DFT results

## HfO2 (space group Pca21), Sr on Hf's site
r2SCAN meta-GGA results
remark: the host may rearrange around Sr_Hf(+1)
donor level (0/+) above E<sub>v</sub>: 0.07 eV

## ZnTa<sub>2</sub>O<sub>6</sub> (space group P4<sub>2</sub>/mnm), point defect Ta<sub>Zn</sub>
r²SCAN with HSE06 band edges results
triple donor level (2+/3+) above E<sub>v</sub>: 3.65 eV
triple donor level (2+/3+) below E<sub>c</sub>: 0.82 eV

## monoclinic Dy<sub>2</sub>O<sub>3</sub>, point defect N<sub>O</sub>, site 2a at 0 0 0
r²SCAN with HSE06 band edges results
remark: further charges may be stable; 4f levels left out
transition level (0/3+) above E<sub>v</sub>: 1.30 eV
transition level (0/3+) below E<sub>c</sub>: 4.26 eV
acceptor level (-/0) above E<sub>v</sub>: 2.04 eV
acceptor level (-/0) below E<sub>c</sub>: 3.52 eV

## Ag<sub>2</sub>CdSnSeS<sub>3</sub> (space group Cm), point defect F<sub>Se</sub>
r²SCAN+rVV10 with HSE06 band edges results
transition level (-/+) above E<sub>v</sub>: 0.90 eV
transition level (-/+) below E<sub>c</sub>: 0.22 eV

## AuAlTe<sub>2</sub> (space group P4<sub>2</sub>/m), point defect I<sub>Te</sub>
HSE06 hybrid DFT results
transition level (-/+) above E<sub>v</sub>: 1.51 eV
transition level (-/+) below E<sub>c</sub>: 0.91 eV

## Ba<sub>2</sub>Si<sub>3</sub>O<sub>8</sub> (space group P2<sub>1</sub>/c), point defect Cl<sub>O</sub>, site 4e at 0.23 0.23 0.48
DD-RSH-CAM results
transition level (-/+) above E<sub>v</sub>: 6.60 eV
transition level (-/+) below E<sub>c</sub>: 2.15 eV

## Hf<sub>3</sub>GeO<sub>8</sub> (space group I-42m), vanadium on the Hf site, site 4d at 0 0.5 0.25
HSE06 hybrid DFT results
donor level (0/+) above E<sub>v</sub>: 2.02 eV
donor level (0/+) below E<sub>c</sub>: 4.36 eV
acceptor level (-/0) above E<sub>v</sub>: 2.74 eV
acceptor level (-/0) below E<sub>c</sub>: 3.64 eV
double acceptor level (2-/-) above E<sub>v</sub>: 4.91 eV
double acceptor level (2-/-) below E<sub>c</sub>: 1.48 eV

## NaPO<sub>3</sub> (space group P-1), point defect Sr<sub>Na</sub>, site 2i at 0.42 0.74 0.7
r²SCAN with HSE06 band edges results
transition level (-/+) above E<sub>v</sub>: 5.04 eV
transition level (-/+) below E<sub>c</sub>: 2.16 eV

## C<sub>3</sub>H<sub>12</sub>NNaO<sub>8</sub>P<sub>2</sub> (space group P-1), point defect V<sub>O</sub>, site 2i at 0.4 0.34 0.58
HSE06 hybrid DFT results
transition level (2-/0) above E<sub>v</sub>: 5.54 eV
transition level (2-/0) below E<sub>c</sub>: 1.13 eV

## Pb<sub>2</sub>ZrTiO<sub>6</sub> (space group R3m), point defect Mo<sub>i</sub>
DD-RSH-CAM results
remark: further charges may be stable
transition level (4+/6+) above E<sub>v</sub>: 1.57 eV
transition level (4+/6+) below E<sub>c</sub>: 2.79 eV
double donor level (+/2+) above E<sub>v</sub>: 2.97 eV
double donor level (+/2+) below E<sub>c</sub>: 1.38 eV

## tilasite (CaMg(AsO<sub>4</sub>)F), point defect S<sub>F</sub>
HSE06 hybrid DFT results
remark: further charges may be stable
transition level (+/3+) above E<sub>v</sub>: 2.36 eV
transition level (+/3+) below E<sub>c</sub>: 3.96 eV
donor level (0/+) above E<sub>v</sub>: 3.18 eV
donor level (0/+) below E<sub>c</sub>: 3.13 eV
acceptor level (-/0) above E<sub>v</sub>: 3.97 eV
acceptor level (-/0) below E<sub>c</sub>: 2.35 eV

## SrSn(PO<sub>4</sub>)<sub>2</sub> (space group C2/c), point defect Sn<sub>Sr</sub>
HSE06 hybrid DFT results
remark: further charges may be stable
transition level (0/2+) above E<sub>v</sub>: 1.41 eV
transition level (0/2+) below E<sub>c</sub>: 4.41 eV